{"formula": "orthorhombic Ca2PtGe3", "sg": "Fmmm", "xc": "DFT-r2SCAN", "D(EF) [per eV per atom]": 0.34}
{"formula": "orthorhombic Ta2Pt", "sg": "Fmmm", "xc": "DFT-r2SCAN", "D(EF) [per eV per atom]": 0.87}
{"formula": "orthorhombic Sr3CaMg3", "sg": "Cmmm", "xc": "DFT-r2SCAN", "D(EF) [per eV per atom]": 0.78}
{"formula": "Ba2Sr6Cu3Co5O24", "sg": "P2", "xc": "r2SCAN+U", "D(EF) [per eV per atom]": 0.40}
{"formula": "Cu2SbSe4", "sg": "P-42m", "xc": "DFT-r2SCAN", "D(EF) [per eV per atom]": 0.84}
{"formula": "tetragonal Nb2Pd9Sb", "sg": "P4/mmm", "xc": "DFT-r2SCAN", "D(EF) [per eV per atom]": 0.47}
{"formula": "monoclinic Co2TaSe3", "sg": "P21/m", "xc": "r2SCAN+rVV10", "D(EF) [per eV per atom]": 0.044}
{"formula": "orthorhombic Y3MgRhIr2Sn2", "sg": "Amm2", "xc": "DFT-r2SCAN", "D(EF) [per eV per atom]": 0.49}
{"formula": "tetragonal Y2Ni3AgSn4", "sg": "P-4m2", "xc": "DFT-r2SCAN", "D(EF) [per eV per atom]": 0.42}
{"formula": "cubic RuRhAlSi", "sg": "F-43m", "xc": "DFT-r2SCAN", "D(EF) [per eV per atom]": 0.30}
{"formula": "cubic Ca3Tl", "sg": "Fm-3m", "xc": "DFT-r2SCAN", "D(EF) [per eV per atom]": 0.79}
{"formula": "rhombohedral BaPdAuIn", "sg": "R3m", "xc": "DFT-r2SCAN", "D(EF) [per eV per atom]": 0.47}
{"formula": "orthorhombic NbWNi6", "sg": "Pmm2", "xc": "DFT-r2SCAN", "D(EF) [per eV per atom]": 0.58}
{"formula": "tetragonal LaCuZnGe2", "sg": "I-4m2", "xc": "DFT-r2SCAN", "D(EF) [per eV per atom]": 0.29}
{"formula": "orthorhombic HfIrAl", "sg": "Pnma", "xc": "DFT-r2SCAN", "D(EF) [per eV per atom]": 0.44}
{"formula": "Ba5MgIn4", "sg": "P4/mmm", "xc": "DFT-r2SCAN", "D(EF) [per eV per atom]": 0.76}